Simulation summary

According to WC, CNNaSe (R3m, rhombohedral) has a volume of the conventional unit cell (hexagonal axes) of 260.9 Å³ and a number of formula units Z of 3.
According to r2SCAN, CuGaGeZr (P4/nmm, tetragonal) has a volume of the conventional unit cell of 132.2 Å³, a number of atoms in the cell of 8 and a volume per atom of 16.53 Å³.
At the r²SCAN+rVV10 level, NaInSe2 (R-3m) shows a volume of the conventional unit cell (hexagonal axes, Z = 3) of 283.3 Å³.
According to PBE, zinc-blende ZnS (F-43m) has a volume of the conventional unit cell of 161.3 Å³, a number of formula units Z of 4 and a volume per atom of 20.16 Å³.
At the r2SCAN level, schafarzikite-type NiO4Sb2 shows a volume of the conventional unit cell (Z = 4) of 420.0 Å³ and a volume per atom of 15.00 Å³.
At the r2SCAN level, thallium tungstate (Tl2WO4) (Pnma, orthorhombic) shows a volume of the conventional unit cell of 570.1 Å³ and a number of formula units Z of 4.
At the HISS level, Li7In (P-1) shows a volume of the conventional unit cell (Z = 1) of 156.0 Å³.
According to optB88-vdW, PbSSeSn (R3m, rhombohedral) has a volume of the conventional unit cell (hexagonal axes) of 344.1 Å³ and a number of atoms in the cell of 12.
According to PBEsol, Sc5SbSe4 (Immm) has a volume of the conventional unit cell of 412.2 Å³, a number of formula units Z of 2 and a volume per atom of 20.61 Å³.
At the r²SCAN+rVV10 level, K2Y2GeTe5 (R3m) shows a volume of the conventional unit cell (hexagonal axes, 30 atoms) of 1003 Å³ and a volume per atom of 33.44 Å³.
At the r2SCAN level, rock-salt niobium carbide shows a volume of the conventional unit cell (Z = 4) of 90.05 Å³.
At the r2SCAN level, Au5Pd5Pt2 (C2/m, monoclinic) shows a volume of the conventional unit cell of 384.2 Å³ and a number of atoms in the cell of 24.
According to HSE06+D3(BJ), SnZr2S3Se3 (P3m1) has a volume of the conventional unit cell (9 atoms) of 204.9 Å³ and a volume per atom of 22.76 Å³.
According to r²SCAN+rVV10, rock-salt lead polonide has a volume of the conventional unit cell of 289.8 Å³, a number of atoms in the cell of 8 and a volume per atom of 36.22 Å³.
At the PBEsol level, BiCl2LaO2 (P4mm, tetragonal) shows a volume of the conventional unit cell (6 atoms) of 111.7 Å³ and a volume per atom of 18.61 Å³.
At the PBEsol level, Be2Hf (Cmmm, orthorhombic) shows a volume of the conventional unit cell (6 atoms) of 76.98 Å³.
At the PET-MAD-S 1.6 (machine-learned potential) level, GeIn2P4Zn (I-42m, tetragonal) shows a volume of the conventional unit cell (Z = 2) of 364.1 Å³.
According to r²SCAN+D3(BJ)-ATM+SOC, Al4AsN2P (I-4, tetragonal) has a volume of the conventional unit cell of 238.4 Å³ and a number of formula units Z of 2.
According to PET-MAD-S 1.6 (machine-learned potential), AuI7PbSn (P1, triclinic) has a volume of the conventional unit cell of 403.0 Å³, a number of formula units Z of 1 and a volume per atom of 40.30 Å³.
At the r2SCAN level, CoPt5 (Cmmm, orthorhombic) shows a volume of the conventional unit cell of 177.3 Å³ and a number of atoms in the cell of 12.
At the rigid-ion Morse (force field) level, O8TiZr3 (I-42m, tetragonal) shows a volume of the conventional unit cell of 268.8 Å³ and a number of atoms in the cell of 24.
At the PET-OMat-S (machine-learned potential) level, zinc silicon nitride (ZnSiN2) (I-42d, tetragonal) shows a volume of the conventional unit cell (16 atoms) of 168.4 Å³.
According to HISS, AlSnV6 (Pm-3, cubic) has a volume of the conventional unit cell of 111.2 Å³ and a number of formula units Z of 1.
According to HSE06, wurtzite indium antimonide (P63mc, hexagonal) has a volume of the conventional unit cell (Z = 2) of 140.3 Å³.
At the LDA level, cesium tin iodide (CsSnI3) (Pnma, orthorhombic) (remark: it relaxed far from the starting structure) shows a volume of the conventional unit cell (Z = 4) of 847.8 Å³.
According to HSE06, ScCsSe2O8 (P-3m1) has a volume of the conventional unit cell (Z = 1) of 232.5 Å³.
At the r²SCAN+rVV10 level, RbBS2 (R-3c) shows a volume of the conventional unit cell (hexagonal axes) of 1907 Å³ and a number of formula units Z of 18.
At the r²SCAN+SOC level, Ag3Al2Sr (P6/mmm, hexagonal) shows a volume of the conventional unit cell of 123.9 Å³ and a number of atoms in the cell of 6.
At the PBEsol level, ScAgZn4 (P63mc) shows a volume of the conventional unit cell (12 atoms) of 185.0 Å³.
According to r2SCAN, La6N2O2S3Se (Cm, monoclinic) has a volume of the conventional unit cell (Z = 2) of 659.4 Å³.
At the r2SCAN level, O9Se2V2 (P21/c, monoclinic) shows a volume of the conventional unit cell (Z = 4) of 697.3 Å³ and a volume per atom of 13.41 Å³.
At the r2SCAN level, N6TiY3Zr2 (C2/m, monoclinic) shows a volume of the conventional unit cell (Z = 2) of 305.3 Å³.